Calculated properties

Crystal; Space group; System; Theory; Result
MgZnSn2As4; I-4; lithium on the zinc site (Li_Zn), at the allowed chemical potentials that minimize its formation energy; r2SCAN+rVV10 with HSE06 band edges; "charge-state 0 formation energy (E_F at the VB maximum) 0.90 eV; charge-state -1 formation energy (E_F at the VB maximum) 0.92 eV"
Ag2ZnSiTe4; I-4; temperature: 300; DFT (r2SCAN); "largest eigenvalue of κ_lat (r2SCAN, phonon BTE, T = 300 K) 1.29 W/m·K; isotopically pure average lattice thermal conductivity at 300 K (r2SCAN, BTE) 1.28 W/m·K; relative weight of four-phonon processes in the scattering of heat-conducting phonons at 300 K (r2SCAN Boltzmann transport) 23.0 %; phonon MFP at 50% of cumulative κ_L at 300 K from the Boltzmann transport equation with r2SCAN 59.8 nm; κ_ph,a (300 K, r2SCAN BTE) 1.29 W/m·K; b-axis lattice thermal conductivity at 300 K from the Boltzmann transport equation with r2SCAN 1.29 W/m·K"